DFT results

crystal  space group  theory  result
WS  P-6m2  r2SCAN-L  unit cell volume 29.16 Å³; number of formula units Z 1
Lu2Pd2Sn  P4/mbm  DFT (r2SCAN)  unit cell volume 207.5 Å³; number of atoms in the cell 10
Hf2RuIn  P4/mmm  DFT (r2SCAN)  unit cell volume 77.80 Å³; number of atoms in the cell 4; volume per atom 19.45 Å³
SrIr2  Fd-3m  DFT (PBEsol)  unit cell volume (24 atoms) 447.3 Å³; volume per atom 18.64 Å³
CsPbI2Br  Pnma  RPBE  unit cell volume (Z = 4) 1024 Å³; volume per atom 51.21 Å³
α-LiFeO2-type LiInO2  -  hybrid DFT (HSE06)  unit cell volume 174.9 Å³; number of atoms in the cell 16; volume per atom 10.93 Å³
GaAlP2  P-4m2  AM05  unit cell volume (8 atoms) 165.0 Å³
Ni2GeSi  P21/m  SevenNet-0 (machine-learned potential)  unit cell volume 103.2 Å³; number of formula units Z 2; volume per atom 12.89 Å³
Sb4GaAlAs6  P3m1  MACE-MPA-0 (machine-learned potential)  unit cell volume 372.3 Å³; number of formula units Z 1
Ca3Ni6Sb5  Pmmn  DFT (r2SCAN)  unit cell volume 538.2 Å³; number of atoms in the cell 28; volume per atom 19.22 Å³
Y2InGa2Sb5  I4mm  OFR2  unit cell volume 536.6 Å³; number of atoms in the cell 20
Ba2ZnV2O8  P21/c  vdW-DF3-opt2  unit cell volume 783.1 Å³; number of formula units Z 4
NaFeS3  R-3  r2SCANh  unit cell volume (hexagonal axes) 569.1 Å³; number of formula units Z 6; volume per atom 18.97 Å³
Ti4C2AsSe  P-6m2  MACE-MPA-0 (machine-learned potential)  unit cell volume 106.8 Å³; number of atoms in the cell 8
Li2Si2O5  Ccc2  SevenNet-l3i5 (machine-learned potential)  unit cell volume 423.1 Å³; number of atoms in the cell 36; volume per atom 11.75 Å³
Ag2ZnGeSe3Te  Cm  DFT (r2SCAN)  unit cell volume 418.6 Å³; number of atoms in the cell 16
In4Bi3N  P-43m  optPBE-vdW  unit cell volume 264.0 Å³; number of atoms in the cell 8; volume per atom 33.00 Å³
Cd2Zn3Se3S2  Cmc21  DFT (r2SCAN)  unit cell volume 948.8 Å³; number of atoms in the cell 40; volume per atom 23.72 Å³
BaAl2O3(TeO3)  P-1  DFT (r2SCAN)  unit cell volume 1180 Å³; number of formula units Z 8
NaTlS2  P63/mmc  DFT (r2SCAN)  unit cell volume (8 atoms) 181.8 Å³
Ga3AlN2P2  Cmm2  DFT (r2SCAN)  unit cell volume (16 atoms) 244.6 Å³; volume per atom 15.29 Å³
Sr3ZnN2O  P4/mmm  revTPSS  unit cell volume (7 atoms) 129.4 Å³
rock-salt ZrN  Fm-3m  DFT (PBE)  unit cell volume 97.09 Å³; number of atoms in the cell 8; volume per atom 12.14 Å³
Zn4Re2Te5O26  R-3  r2SCAN+rVV10  unit cell volume (hexagonal axes) 1358 Å³; number of formula units Z 3; volume per atom 12.23 Å³